We ran r²SCAN on Ag$_2$CO$_3$ [C2/c] and found that its C–O nearest-neighbor distance is 1.28 Å and its Ag–O nearest-neighbor distance is 2.27 Å.